compound, space group, method, result
Ce4NpO10, I4/mmm, HSE06, theoretical least direct gap 2.05 eV
Pb3SnTe4, P4/mmm, HSE06 with spin–orbit coupling, undoped carriers of each sign (300 K) 9.2e+17 per cm³; undoped carriers of each sign (600 K) 4.4e+18 per cm³; undoped carriers of each sign (900 K) 1.4e+19 per cm³
KGeAs, P3m1, PBEsol, lowest optical phonon at the zone centre (negative if imaginary) 93.67 cm⁻¹
CsV2Cl6, C2/m, r²SCAN+U+rVV10, magnetisation 0.22 T; spin polarisation at Fermi level 100 %
MgSi(BO3)2, R-3, r²SCAN+U, volume 8.2 Å³ per atom
Ti5W, P-62m, r2SCAN, nearest neighbours (Ti–Ti) 2.77 Å; nearest neighbours (Ti–W) 2.84 Å
PbGa2HfCl8, P2/m, r²SCAN+rVV10, "electrons per atom (filled shells, Pb 6s) 2.0; band centre from the valence band top (filled shells, Pb 6s) -6.93 eV; electrons per atom (filled shells, Pb 6p) 1.2; electrons per atom (filled shells, Ga 4s) 1.9; band centre from the valence band top (filled shells, Ga 4s) -2.55 eV; electrons per atom (filled shells, Ga 4p) 0.8"
melilite-type Ba2MnSi2O7, -, r²SCAN+U, formation energy -3.13 eV per atom
cesium permanganate (CsMnO4), Pnma, r2SCAN, "rms displacement at 298 K (O, a) 0.221 Å; rms displacement at 298 K (O, b) 0.210 Å; rms displacement at 298 K (O, c) 0.213 Å"
Sc3Ru3Ga2B, P-62m, r2SCAN, quadrupole coupling size (Ru) 67.3 MHz; highest NQR line (Ru) 19.4 MHz; field gradient Vzz (Ga) 12.5 ×10²¹ V/m²; field gradient's asymmetry (Ga) 0.00; quadrupole coupling size (Ga) 51.8 MHz; highest NQR line (Ga) 25.9 MHz
Ag3MoCl7, Cm, HSE06, theoretical band gap 1.13 eV
ZrTiMo(011), Imma, the study of adsorption in BEEF-vdW (on RPBE's structures), spread of the adsorption energy of H over BEEF-vdW's ensemble 0.08 eV